Calculated properties

HSEsol predicts that a B atom occupying a C lattice site in AcCN2F [P2_1/m, #11] (1 in 6) has a computed widest gap near the Fermi level of 3.397 eV, a computed gap between filled and empty levels of 1.107 eV, a net spin moment of the cell of 1 μB and a largest spin moment on one atom of 0.408 μB.
mBEEF predicts that a Ge atom occupying a P lattice site in Tl3PO4 [P6_3, #173] (1 in 4) has a computed widest gap near the Fermi level of 2.892 eV and a computed gap between filled and empty levels of 0.000 eV.
HISS gives PbTi3O7 [P2_1/m, #11] a computed widest gap near the Fermi level of 3.985 eV and a computed gap between filled and empty levels of 3.985 eV.
Experiment gives undoped Zn2SiO4 (willemite, R-3) a band gap of 5.4 eV. HSE06 gives a Ca atom occupying a Zn lattice site in Zn2SiO4-II (1 in 8) a computed widest gap near the Fermi level of 4.710 eV and a computed gap between filled and empty levels of 4.710 eV.